DFT results

Compound, Space group, System, lab value, Functional, Result
AgPd3Ti8, P4/mmm, -, -, r²SCAN, bulk modulus B 142 GPa
GeS, P4/nmm, -, "GeS (orthorhombic, Pnma): formation enthalpy -69 kJ/mol", r2SCAN+rVV10, E_f -0.2 eV per atom
Ta3Bi2S6, P6_3/mcm, -, -, r²SCAN, phonon free energy at 50 K 40 meV per atom; phonon free energy at 100 K 36 meV per atom; phonon free energy at 200 K 19 meV per atom; phonon free energy at 298 K -8 meV per atom; phonon free energy at 600 K -131 meV per atom; phonon free energy at 1000 K -353 meV per atom
Mg3S2Te, P-3m1, "-3% uniaxial strain along [11-20], other dimensions held", -, PBE0, calculated VBM–CBM gap 1.3 eV